With DFT-r2SCAN, we obtain for BaAl$_{2}$Mn$_{2}$O$_{8}$ (barium aluminum manganese oxide) in No. 147 a unit cell volume (13 atoms) of 204.5 Å³.